Calculated properties

rhombohedral ordered Ga₀.₅Al₀.₅Sb in R3̄m, No. 166 by PBE+D3(BJ) → near-Fermi-level density of states (DOS, window half-width ≈ 0.2 eV) 0.552 states/eV per atom, Fermi-surface average of v_F 8.740 10⁵ m/s